First-principles data

Task: estimate the DFT-HSE06 result for rhombohedral GeTe.
Answer: optical dielectric constant 31.9, index of refraction (n) 5.65, refractive index anisotropy (Δn) 0.646, reflectivity below the band gap 0.489 and electronic part of the polarisability (αel) 11.8 Å³ per formula unit
When it is measured, the electronic permittivity is 36 (295 K) and the refractive index is 6 (distorted rock-salt, electronic part, low-frequency (long-wavelength) limit).

Q: What does r2SCAN + spin-orbit coupling give for CoTeSe [P213]?
A: The spin contribution to the magnetization is 0.20 T.